DFT results

Compound & Space group & Method & Remark & Result \\
\hline
Y2TiIr4Ga3 & P-4m2 & r²SCAN & - & reflectance (450 nm) 51 %; reflectance (550 nm) 49 %; reflectance (633 nm) 48 %; reflectance (650 nm) 48 % \\
BaMoO$_{3}$(111) [Pm-3m]/MgGeN$_{2}$(010) [Pna2$_{1}$] & - & r²SCAN+rVV10 with HSE06 band edges & this method failed a lab check: a barrier's change between two metals on one substrate & electron barrier 1.65 eV; hole barrier 2.52 eV \\